{"compound": "CaMgAgEu", "space_group": "F-43m", "method": "r2SCAN", "remark": "not the ground state", "formation energy [eV/atom]": -0.13}
{"compound": "ScCoSn", "space_group": "P4/nmm, no. 129", "method": "r2SCAN", "magnetic moment [μB/atom]": 0.00}
{"compound": "La2CoCuZn", "space_group": "P2_1/m, no. 11", "method": "r2SCAN", "interband ε2 (3 eV)": 12, "interband ε2 (5 eV)": 5.2}
{"compound": "YGaSi", "space_group": "Imma, no. 74", "method": "r2SCAN", "interband ε2 (0.5 eV)": 57, "interband ε2 (0.75 eV)": 45, "interband ε2 (1 eV)": 42, "interband ε2 (1.25 eV)": 33, "interband ε2 (1.5 eV)": 30, "interband ε2 (2 eV)": 23}
{"compound": "ScTi2AlN", "space_group": "P4/mmm, no. 123", "method": "r2SCAN", "remark": "metallic, and in good metals electrons carry most of the heat", "bulk over shear modulus": 2.15, "longitudinal sound speed [km/s]": 7.74, "transverse sound speed [km/s]": 4.14, "mean sound speed [km/s]": 4.63, "Debye temperature [K]": 560, "minimum lattice thermal conductivity [W/(m K)]": 1.5}
{"compound": "amorphous Ni70B30", "method": "r2SCAN", "remark": "a learned potential made the glass", "harmonic heat capacity (100 K) [J/(g K)]": 0.225, "harmonic heat capacity (150 K) [J/(g K)]": 0.326, "harmonic heat capacity (200 K) [J/(g K)]": 0.393, "harmonic heat capacity (250 K) [J/(g K)]": 0.437, "harmonic heat capacity (300 K) [J/(g K)]": 0.467, "harmonic heat capacity (400 K) [J/(g K)]": 0.504}
{"compound": "Co2SbAs", "space_group": "Pmmn, no. 59", "method": "r2SCAN", "elastic constant (C11) [GPa]": 208, "elastic constant (C12) [GPa]": 78.4, "elastic constant (C13) [GPa]": 77.6, "elastic constant (C22) [GPa]": 246, "elastic constant (C23) [GPa]": 80.2, "elastic constant (C33) [GPa]": 207}
{"compound": "USb2S6", "space_group": "C2/m, no. 12", "method": "HSE06", "calculated band gap [eV]": 1.07}
{"compound": "Ca6Ag5Au", "space_group": "Cmmm, no. 65", "method": "r2SCAN", "wavelength (dip in reflectance) [nm]": 690, "reflectance (dip in reflectance) [%]": 58}
{"compound": "Fe2GeS4", "space_group": "I-42m", "method": "r2SCAN", "magnetic moment [μB/atom]": 0.00}
{"compound": "Ni2SnSe3", "space_group": "R-3m", "method": "r2SCAN+rVV10", "interband ε2 (0.5 eV)": 54, "interband ε2 (0.75 eV)": 23, "interband ε2 (1 eV)": 21, "interband ε2 (1.25 eV)": 32, "interband ε2 (1.5 eV)": 27, "interband ε2 (2 eV)": 23}
{"compound": "ZrTi3", "space_group": "Cmcm, no. 63", "method": "r2SCAN", "interband ε2 (3 eV)": 16, "interband ε2 (5 eV)": 6.1}